According to SevenNet-l3i5 (machine-learned potential), diiron phosphide (I4/mcm) has a lowest zone-centre optic mode frequency (negative when imaginary) of 40.98 cm⁻¹.

At the GLLB-SC level, Mg5ZnS2Te4 (P3m1) shows a computed Eg^dir of 3.200 eV.

At the DFT-r2SCAN level, Au4CuIn2Sr (R-3m) shows a density of electronic states at εF of 0.34 per eV per atom.

At the r2SCAN + spin-orbit coupling level, n-type conduction in h-magnesium oxide (P6_3/mmc) shows a S at carrier concentration 1e+18 cm⁻³ and T = 900 K of -512 uV/K, a S at carrier concentration 1e+19 cm⁻³ and T = 900 K of -316 uV/K and a S at carrier concentration 1e+20 cm⁻³ and T = 900 K of -138 uV/K.

At the r2SCAN+rVV10 level, C14H12Cl2N2O (P-1) shows a principal EFG component Vzz at the O site of -15.8 ×10²¹ V/m², a η of the EFG at O of 0.05, an absolute value of the nuclear quadrupole coupling constant of oxygen of 9.77 MHz and a highest O NQR frequency of 2.93 MHz.

According to DFT-r2SCAN, As2NaPd5 (Immm) has a ρλ along the worst axis of 27.4 ×10⁻¹⁶ Ω m².

At the DFT-HSE06 level, strontium iron tungstate (Fm-3m) (spins alternating (001) planes) shows a computed band gap of 0.0 eV.

According to PET-OMAD-S (machine-learned potential), NbSbTi2 (Ama2) has a mean atomic volume of 17 Å3/atom.

According to r2SCAN + spin-orbit coupling, holes in CaAlSiO4F (C2/c) has a S at carrier concentration 1e+18 cm⁻³ and T = 900 K of 838 uV/K, a S at carrier concentration 1e+19 cm⁻³ and T = 900 K of 640 uV/K, a S at carrier concentration 1e+20 cm⁻³ and T = 900 K of 442 uV/K and a S at carrier concentration 1e+21 cm⁻³ and T = 900 K of 249 uV/K.

According to DFT-r2SCAN, Al4Ga3Sr2Zn (P-4m2) has a C_abs/V of a small sphere in water (400–700 nm) of 9.2 μm²/μm³ and a C_abs/V of a small sphere in water (700–1350 nm) of 5.5 μm²/μm³.

According to r2SCAN+U, O24P6SnW3 (P1) has a me* at 24° from b of 9.1 m₀, an electron mass 11° off the c-axis of 15 m₀ and a mn* at 11° to the bc-plane normal of 19 m₀.

At the DFT-r2SCAN level, CoGa3Zr2 (P6_3/mmc) shows an absolute value of the nuclear quadrupole coupling constant of cobalt of 38.8 MHz, a highest Co NQR frequency of 8.31 MHz, a principal EFG component Vzz at the Ga site of -7.11 ×10²¹ V/m², a η of the EFG at Ga of 0.58, an absolute value of the nuclear quadrupole coupling constant of gallium of 29.4 MHz and a highest Ga NQR frequency of 15.5 MHz.

At the DFT-r2SCAN level, C2GaSbSc4 (P-6m2) shows an elastic stiffness C11 of 199 GPa, an elastic stiffness C12 of 66.6 GPa, an elastic stiffness C13 of 42.3 GPa, an elastic stiffness C33 of 207 GPa and an elastic stiffness C44 of 59.7 GPa.

According to r2SCAN + spin-orbit coupling, n-type conduction in O5TeZr (C2/c) has a (PF/τ)_max (900 K, abs(S) ≥ 100 μV/K) of 19 ×10¹⁰ W/(m K² s).

At the r2SCAN+rVV10 level, GaSiO3 (P-31m) shows a density ρ of 4.27 g cm⁻³, an energy above the convex hull of competing phases of 43 meV per atom and a cohesive energy of 5.79 eV per atom.

At the DFT-HSE06 level, an oxygen atom occupying a chlorine lattice site in Cd3Cl8Hg (R-3m) (site 18h at 0.16 0.84 0.58) shows a (+/2+) defect level above the top of the valence band of 0.02 eV, a (+/2+) defect level below the bottom of the conduction band of 3.76 eV, a (0/+) defect level above the top of the valence band of 1.43 eV, a (0/+) defect level below the bottom of the conduction band of 2.35 eV, a (−/0) defect level above the top of the valence band of 1.75 eV and a (−/0) defect level below the bottom of the conduction band of 2.03 eV.

At the r2SCAN shifted to the HSE06 gap level, CsRbSbF5 (Cmcm) shows a refractive index along the a axis at 589 nm of 1.61, a refractive index along the b axis at 589 nm of 1.55 and a RI at 589 nm (along c) of 1.60.

At the DFT-r2SCAN level, ScCuGe (P-62m) shows a bulk modulus B0 of 114 GPa.

At the r2SCAN+rVV10 level, a PtSe2/MoTe2 heterobilayer shows an Eb of 16.1 meV/Å^2, a vertical distance between the layers of 3.65 Å and an interface dipole barrier of 0.167 eV.

According to DFT-r2SCAN, a (10-10) slab of wurtzite aluminum nitride (outermost layer AlN, subsurface AlN, from the bulk band edges) has a valence band maximum below the vacuum level of 6.2 eV. Experiment gives AlN (P63mc) a surface ionisation energy of 9.5 eV (air-exposed epitaxial film, unchanged after sputter and anneal, synchrotron ARUPS).

At the DFT-r2SCAN level, SrRh2GeP (I4mm) shows an average Bader volume of Sr of 18.8 Å3, an average Bader volume of Rh of 18.2 Å3, an average Bader volume of Ge of 21.1 Å3 and an average Bader volume of P of 19.4 Å3.

At the DFT-r2SCAN level, the 155Gd Mössbauer spectrum of GdPdZn (P-62m) shows a gadolinium isomer shift δIS (rel. to source in SmPd3 matrix) of 0.22 mm/s.

According to r2SCAN with HSE06 band edges, an iron atom occupying a magnesium lattice site in inverse spinel magnesium gallate (Imma) has a N_unpaired (q = +3) of 3, a N_unpaired (q = +2) of 2, a N_unpaired (q = +1) of 5 and a N_unpaired (q = 0) of 4.

According to rSCAN, half-Heusler GeHfPt (+2.4% uniaxial strain along [001]) has a mean atomic volume of 19 Å3/atom.